Calculated properties

Formula  Symmetry  Functional  Result
NiCuSe2S2  P2/m  PET-OMat-S (machine-learned potential)  volume of the conventional unit cell (6 atoms) 105.5 Å³
ScFe2C2  Fddd  r2SCAN meta-GGA  volume of the conventional unit cell 412.0 Å³; number of formula units Z 8; volume per atom 10.30 Å³
Ta3Te5  C2/m  r2SCAN+rVV10  volume of the conventional unit cell 846.4 Å³; number of atoms in the cell 32
SrZnInP2  R-3m  r2SCAN meta-GGA  volume of the conventional unit cell (hexagonal axes) 702.9 Å³; number of formula units Z 6
LaPtAsO6  P312  MACE-MPA-0 (machine-learned potential)  volume of the conventional unit cell 119.6 Å³; number of formula units Z 1; volume per atom 13.29 Å³
LBO (lithium triborate)  -  vdW-DF-cx  volume of the conventional unit cell (36 atoms) 323.6 Å³; volume per atom 8.990 Å³
NiAl5  R-3c  EAM (force field)  volume of the conventional unit cell (hexagonal axes, Z = 6) 524.2 Å³; volume per atom 14.56 Å³
Lu3NbO7  Cmcm  DFT (PBE)  volume of the conventional unit cell 551.9 Å³; number of formula units Z 4